First-principles data

Compound & Symmetry & experiment & Theory & Compression modulus [GPa] \\
\hline
BaMg$_{2}$Zn$_{2}$Ge$_{2}$ & R-3m & - & r²SCAN & 49 \\
BaZnSn & P63/mmc & - & r²SCAN & 40 \\
CuAu$_{7}$ & Fm-3m & - & r²SCAN & 155 \\
Sc5Ge2Bi2 & Cmce & - & r²SCAN & 73 \\
Pa$_{4}$Ru$_{7}$As$_{6}$ & Im-3m & - & r²SCAN & 196 \\
Pt$_{3}$B$_{2}$ & R-3c & - & PET-OMAD-S (machine-learned potential) & 256 \\
RuFe$_{2}$AlC & P4/mmm & - & MACE-MPA-0 (machine-learned potential) & 182 \\
InAl3S6 & P31 & - & r²SCAN & 35 \\
Sb2TeS2 & R3m & - & r2SCAN+rVV10 & 37 \\
Sr$_{3}$Zn$_{4}$Ge$_{2}$ & C2/m & - & r²SCAN & 46 \\
MgPdPtZn & I-4m2 & - & r²SCAN & 147 \\
La$_{3}$RhIrPdSn$_{3}$ & P-6 & - & r²SCAN & 99 \\
BaAu$_{6}$Ge$_{2}$ & P4/mmm & - & r²SCAN & 80 \\
MgTaNiIr & F-43m & - & r²SCAN & 200 \\
Ni3Sn2In & Cmcm & - & PET-OMat-S (machine-learned potential) & 105 \\
wurtzite BeTe & - & BeTe (F-43m): bulk modulus = 66.8 GPa & r²SCAN & 59 \\
La2CoRhGe4 & Amm2 & - & r²SCAN & 96 \\
TaNi$_{3}$Se$_{4}$ & P-43m & - & r²SCAN & 44 \\
Rh$_{4}$AuAl$_{5}$ & P4/mmm & - & r²SCAN & 195 \\
PtSnSb & P2/m & - & r²SCAN & 102 \\
YPd2Al3 & P6/mmm & - & PET-OMat-S (machine-learned potential) & 113 \\
BeGa2O4 & Pnma & - & r²SCAN & 198 \\
ordered In$_{0.2}$Ga$_{0.8}$P$_{0.4}$Sb$_{0.6}$ & I-4m2 & - & MACE-MPA-0 (machine-learned potential) & 57 \\
K$_{4}$ZnAs$_{2}$ & R-3m & - & r2SCAN+rVV10 & 18 \\